First-principles data

DD-RSH-CAM predicts that silicon on the aluminum site (Si_Al) in cubic Al3GaAs4 [#215] has a transition level above valence band (+1/0) of 2.09 eV and a transition level below conduction band (+1/0) of 0.02 eV. r²SCAN gives orthorhombic PdRuV [#36] a resistivity times mean free path along worst axis of 17.8 ×10⁻¹⁶ Ω m². GGA-PBEsol predicts that Zr substituting for Y in ThSi2-type YSi2 [I41/amd] (1 in 10) has a density of states within about 0.4 eV of the Fermi level of 0.424 states/eV per atom. r2SCAN+rVV10 gives fcc Ni(100) on an orthorhombic GeAsSe(001) substrate (remark: this method failed a lab check: work of separation) a work of separation of 2.34 J/m². DD-RSH-CAM gives arsenic on the silicon site (As_Si) in chalcopyrite cadmium silicon diphosphide a zero phonon line (hole capture at charge 0) of 1.61 eV, a relaxation energy (hole capture at charge 0) of 0.24 eV, a mean phonon energy (hole capture at charge 0) of 39 meV, a lower bound on the Huang Rhys factor (hole capture at charge 0) of 6.1, a classical barrier to nonradiative capture (hole capture at charge 0) of 1.96 eV and an emission peak if radiative (hole capture at charge 0) of 1.37 eV. r2SCAN+rVV10 predicts that orthorhombic BeRb2Te2 [#72] has an electron mass (along c) of 0.45 m_e, an electron mass (along a) of 0.67 m_e and an electron mass (along b) of 1.1 m_e. HSE predicts that monoclinic Fr3S2O8 [#12] has a sizes of the largest moments within atomic spheres (O) of 0.23 μB. r2SCAN+U predicts that trigonal Mn2NiTl3F9 [#164] has a sizes of spin moments (with spin-orbit coupling, Ni) of 1.74 μB and a sizes of spin moments (with spin-orbit coupling, Mn) of 4.25 μB.